Calculated properties

We ran r²SCAN on hexagonal TiSiC2 (space group P63mc) and found that its volume of the unit cell is 93.70 Å³ and its number of atoms in the cell is 8.
We ran r2SCAN+rVV10 on monoclinic KPbPSe4 (space group P21/m) and found that its volume of the unit cell is 400.8 Å³, its number of formula units Z is 2 and its volume per atom is 28.63 Å³.
We ran HSEsol+SOC on tetragonal Sc2Pd2Sn (space group P4/mbm) and found that its volume of the unit cell is 184.1 Å³ and its number of formula units Z is 2.
When rhombohedral BaNiSn2 (space group R-3m) is calculated with r2SCAN+rVV10, the volume of the unit cell (hexagonal axes) is 320.3 Å³ and the number of atoms in the cell is 12.